With DFT (PBE), we obtain for Sc2Ni2SnTe (space group P-4m2) a unit cell volume (12 atoms) of 232.0 Å³. With DFT (r2SCAN), we obtain for CaLa2MgAl2 (space group Amm2) a unit cell volume of 369.6 Å³, a number of formula units Z of 2 and a volume per atom of 30.80 Å³. With DFT (r2SCAN), we obtain for TaMo2N (space group Cmmm) a unit cell volume (Z = 2) of 110.8 Å³ and a volume per atom of 13.85 Å³. With OFR2, we obtain for LaYRuPd (space group F-43m) a unit cell volume of 342.0 Å³ and a number of atoms in the cell of 16. Calculations on PbTiSe3 (space group Amm2) with DFT (r2SCAN) yield a unit cell volume (10 atoms) of 273.2 Å³ and a volume per atom of 27.32 Å³. Calculations on Rh4SbAs3Se4 (space group R3) with DFT (r2SCAN) yield a unit cell volume (hexagonal axes, Z = 3) of 660.5 Å³ and a volume per atom of 18.35 Å³. Calculations on Li5VSi2O8 (space group P21) with r²SCAN+U yield a unit cell volume (Z = 2) of 328.3 Å³. With DFT (PBE), we obtain for FeMoAs2 (space group Pmn21) a unit cell volume (8 atoms) of 123.4 Å³. With DFT (r2SCAN), we obtain for In3CuAl3Ge2 (space group P-62m) a unit cell volume (Z = 1) of 173.1 Å³. With DFT (r2SCAN), we obtain for CaHfS3 (space group Pnma) a unit cell volume (Z = 4) of 437.4 Å³. With r²SCAN+D4, we obtain for ThTeI2 (space group C2/m) a unit cell volume of 606.7 Å³ and a number of formula units Z of 4. Calculations on Pt2CdZn (space group P4/mmm) with DFT (r2SCAN) yield a unit cell volume of 62.17 Å³ and a number of formula units Z of 1.